{"compound": "AgIn2S4", "space_group": "Fd-3m, No. 227", "method": "r2SCAN", "barycentre of the filled part of the S 3p band referenced to the Fermi energy [eV]": -2.24}
{"compound": "LaCr2Si2C", "space_group": "P4/mmm, No. 123", "method": "r2SCAN", "barycentre of the filled part of the Si 3p band referenced to the Fermi energy [eV]": -3.38, "2p-projected electron count per C site in the occupied bands": 3.2, "barycentre of the filled part of the C 2p band referenced to the Fermi energy [eV]": -4.18}